Computed values

LaIr4Se8 (lanthanum iridium selenide) (space group R-3m) by r2SCAN meta-GGA → interband ε2 (0.5 eV) 15, interband ε2 (0.75 eV) 7.0, interband ε2 (1 eV) 0.73, interband ε2 (1.25 eV) 0.86, interband ε2 (1.5 eV) 1.4, interband ε2 (2 eV) 7.8
amorphous La53Ti47 oxide by r²SCAN+rVV10 (remark: a learned potential made the glass) → density 5.315 g/cm³, Young's modulus 95.377 GPa, mean coordination of the cations 6.378, mean bond length 2.273 Å, formation energy -3.608 eV/atom
intermetallic BaAg2Sn2 (space group I4/mmm), pair of Ag_Sn and Sn_Ag antisite defects, charge: 0 by r2SCAN meta-GGA → energy to exchange two nearby atoms 0.54 eV
Na2OsO4 (sodium osmium oxide) (space group P-62m) by HSE06 + spin-orbit coupling (remark: The electrons are so heavy that they may hop rather than move in bands, which the calculation assumes) → undoped conductivity over relaxation time (c, 900 K) 0.0013 ×10¹⁸ per Ω m s
Dy3NiAlS7 (space group P63) by r2SCAN meta-GGA → field gradient Vzz (Ni) 1.10 ×10²¹ V/m², field gradient's asymmetry (Ni) 0.00, quadrupole coupling size (Ni) 4.31 MHz, highest NQR line (Ni) 2.15 MHz, field gradient Vzz (Al) -0.189 ×10²¹ V/m², field gradient's asymmetry (Al) 0.00
Hg(NO3)I (space group Pnma) by HSE06 hybrid DFT → theoretical layer band gap 4.02 eV
intermetallic ZrIrAuZn (space group I-4m2) by HSE06 hybrid DFT → volume 16.4 Å³ per atom
Ba2ZrSe2S2 (space group I4/mmm) by HSE06 + spin-orbit coupling → undoped conductivity over relaxation time (a, 600 K) 0.00050 ×10¹⁸ per Ω m s, undoped conductivity over relaxation time (a, 900 K) 0.029 ×10¹⁸ per Ω m s, undoped conductivity over relaxation time (c, 600 K) 0.00016 ×10¹⁸ per Ω m s, undoped conductivity over relaxation time (c, 900 K) 0.0065 ×10¹⁸ per Ω m s
K3PbMn2F9 (potassium lead manganese fluoride) (space group P-3m1) by r²SCAN+U shifted to the HSE06 gap → onset of direct absorption at 1 per μm 4.64 eV, theoretical onset above band gap 0.11 eV, onset of direct absorption at 10 per μm 4.67 eV, direct absorption at 589 nm 0.00 per μm, efficiency of an ideal solar cell 0.5 μm thick by direct absorption 0.0 %
Li2CeMgSe4 (lithium cerium magnesium selenide) (space group P2/m) by r2SCAN meta-GGA → rms displacement along one axis at 0 K (Li) 0.118 Å, rms displacement along one axis at 0 K (Ce) 0.037 Å, rms displacement along one axis at 0 K (Mg) 0.066 Å, rms displacement along one axis at 0 K (Se) 0.045 Å
Pb2(IO3)(PO4) (space group P21/c) by r2SCAN meta-GGA → distance to the next valence band 0.00 eV
MgCdS2 (space group Cm) by r2SCAN meta-GGA → bulk modulus 60 GPa
GaTlTeO6 (space group P-31c) by HSE06 hybrid DFT → theoretical band gap 2.12 eV
Ba3Pt7Ga2 (space group C2/m), (100) surface, 13.8 Å film by rev-vdW-DF2 → density of states within about 0.2 eV of the Fermi level 0.446 states/eV per atom
intermetallic Er2Ni2In (space group Cmmm) by r2SCAN meta-GGA → elastic constant (C44) 46.5 GPa, elastic constant (C55) 54.3 GPa, elastic constant (C66) 61.8 GPa
stannite-type copper manganese tin selenide, under biaxial strain of +2% in the (001) plane by CHGNet 0.3.0 (machine-learned potential) → volume 24.4 Å³ per atom